DFT results

r2SCAN+U predicts that PtNiF6 (space group No. 163) has a vibrational contribution to the entropy at 50 K of 12.8 J/(mol K), a vibrational contribution to the entropy at 100 K of 45.6 J/(mol K), a vibrational contribution to the entropy at 200 K of 116.0 J/(mol K), a vibrational contribution to the entropy at 298 K of 175.2 J/(mol K), a vibrational contribution to the entropy at 600 K of 298.4 J/(mol K) and a vibrational contribution to the entropy at 1000 K of 396.8 J/(mol K).
PBEsol+DMFT gives SnAuV4C2 (space group No. 187) an electronic specific heat coefficient of 16.008 mJ/(mol K²).